DFT results

With r²SCAN+rVV10, we obtain for Ge3 Te5 Y8 in No. 166 an interband ε2 (3 eV) of 7.4 and an interband ε2 (5 eV) of 10.
With DFT-r2SCAN, we obtain for C4 K1 O12 Tl3 in No. 155 an interband ε2 (0.5 eV) of 3.1, an interband ε2 (0.75 eV) of 3.6, an interband ε2 (1 eV) of 4.4, an interband ε2 (1.25 eV) of 0.77, an interband ε2 (1.5 eV) of 0.07 and an interband ε2 (2 eV) of 1.6.
Calculations on Cu2 Rb2 S4 Sc1 in No. 12 with DFT-r2SCAN yield an interband ε2 (3 eV) of 4.1 and an interband ε2 (5 eV) of 4.4.
Calculations on In1 Ni1 Zn1 Zr1 in No. 216 with DFT-r2SCAN yield an interband ε2 (3 eV) of 20 and an interband ε2 (5 eV) of 9.6.
Calculations on Pd3Ge in Pnma with DFT-r2SCAN yield an interband ε2 (0.5 eV) of 66, an interband ε2 (0.75 eV) of 63, an interband ε2 (1 eV) of 52, an interband ε2 (1.25 eV) of 39, an interband ε2 (1.5 eV) of 29 and an interband ε2 (2 eV) of 22.
With DFT-r2SCAN, we obtain for Al3 Hf1 Pd1 Rh2 Zr2 in No. 38 an interband ε2 (3 eV) of 15 and an interband ε2 (5 eV) of 10.
Calculations on Cu2 Ge1 Rh1 in No. 69 with DFT-r2SCAN yield an interband ε2 (0.5 eV) of 56, an interband ε2 (0.75 eV) of 32, an interband ε2 (1 eV) of 24, an interband ε2 (1.25 eV) of 24, an interband ε2 (1.5 eV) of 24 and an interband ε2 (2 eV) of 20.
Calculations on LaAg2SnSi in I4mm with DFT-r2SCAN yield an interband ε2 (0.5 eV) of 9.1, an interband ε2 (0.75 eV) of 36, an interband ε2 (1 eV) of 36, an interband ε2 (1.25 eV) of 25, an interband ε2 (1.5 eV) of 18 and an interband ε2 (2 eV) of 17.
With DFT-r2SCAN, we obtain for Pt1 Ru2 Ta3 in No. 65 an interband ε2 (0.5 eV) of 92, an interband ε2 (0.75 eV) of 55, an interband ε2 (1 eV) of 36, an interband ε2 (1.25 eV) of 28, an interband ε2 (1.5 eV) of 23 and an interband ε2 (2 eV) of 24.
With DFT-r2SCAN, we obtain for Ba2 Cu6 Ga1 Si1 in No. 166 an interband ε2 (3 eV) of 8.7 and an interband ε2 (5 eV) of 5.4.
With DFT-r2SCAN, we obtain for Ag3 Al2 Y1 in No. 63 an interband ε2 (3 eV) of 13 and an interband ε2 (5 eV) of 6.2.
With DFT-r2SCAN, we obtain for Au1 Ga4 Ni1 Y2 in No. 38 an interband ε2 (0.5 eV) of 27, an interband ε2 (0.75 eV) of 27, an interband ε2 (1 eV) of 21, an interband ε2 (1.25 eV) of 36, an interband ε2 (1.5 eV) of 32 and an interband ε2 (2 eV) of 22.
With DFT-r2SCAN, we obtain for Au1 Sr1 Zn11 in No. 12 an interband ε2 (3 eV) of 11 and an interband ε2 (5 eV) of 3.6.
With DFT-r2SCAN, we obtain for Ag1 Pt1 Sr2 in No. 11 an interband ε2 (0.5 eV) of 31, an interband ε2 (0.75 eV) of 16, an interband ε2 (1 eV) of 9.3, an interband ε2 (1.25 eV) of 11, an interband ε2 (1.5 eV) of 15 and an interband ε2 (2 eV) of 14.
Calculations on Ag1 Ge1 Si2 Sr2 in No. 69 with DFT-r2SCAN yield an interband ε2 (3 eV) of 12 and an interband ε2 (5 eV) of 7.2.
With DFT-r2SCAN, we obtain for Ag2 Au3 Ge1 in No. 11 an interband ε2 (3 eV) of 10 and an interband ε2 (5 eV) of 5.1.
Calculations on B4 Ta3 Zr1 in No. 25 with DFT-r2SCAN yield an interband ε2 (0.5 eV) of 33, an interband ε2 (0.75 eV) of 28, an interband ε2 (1 eV) of 29, an interband ε2 (1.25 eV) of 30, an interband ε2 (1.5 eV) of 28 and an interband ε2 (2 eV) of 19.
Calculations on Er1 Hg1 in No. 221 with DFT-r2SCAN yield an interband ε2 (0.5 eV) of 21, an interband ε2 (0.75 eV) of 14, an interband ε2 (1 eV) of 12, an interband ε2 (1.25 eV) of 15, an interband ε2 (1.5 eV) of 19 and an interband ε2 (2 eV) of 16.
With DFT-r2SCAN, we obtain for Mg5In in Cm an interband ε2 (3 eV) of 3.1 and an interband ε2 (5 eV) of 0.61.
Calculations on Sc1 Si3 in No. 63 with DFT-r2SCAN yield an interband ε2 (3 eV) of 16 and an interband ε2 (5 eV) of 12.
Calculations on Li6 Mg3 Tl1 in No. 11 with DFT-r2SCAN yield an interband ε2 (0.5 eV) of 92, an interband ε2 (0.75 eV) of 45, an interband ε2 (1 eV) of 26, an interband ε2 (1.25 eV) of 19, an interband ε2 (1.5 eV) of 17 and an interband ε2 (2 eV) of 13.
Calculations on As3 Rh6 Sc1 Si1 in No. 187 with DFT-r2SCAN yield an interband ε2 (3 eV) of 16 and an interband ε2 (5 eV) of 9.8.
With DFT-r2SCAN, we obtain for ZrRu6Al5 in Immm an interband ε2 (0.5 eV) of 90, an interband ε2 (0.75 eV) of 47, an interband ε2 (1 eV) of 29, an interband ε2 (1.25 eV) of 16, an interband ε2 (1.5 eV) of 11 and an interband ε2 (2 eV) of 8.3.
With DFT-r2SCAN, we obtain for Rh6Zn5B in Immm an interband ε2 (3 eV) of 13 and an interband ε2 (5 eV) of 5.1.